Calculated properties

Crystal; Symmetry; Method; Molar heat capacity at constant volume at 50 K [J/(mol K)]; Molar heat capacity at constant volume at 100 K [J/(mol K)]; Molar heat capacity at constant volume at 200 K [J/(mol K)]; Molar heat capacity at constant volume at 298 K [J/(mol K)]; Molar heat capacity at constant volume at 600 K [J/(mol K)]; Molar heat capacity at constant volume at 1000 K [J/(mol K)]
tetragonal Mg2HgCdSe4 (magnesium mercury cadmium selenide); #121; r2SCAN+rVV10; 77.6; 133.6; 176.0; 188.0; 196.8; 198.4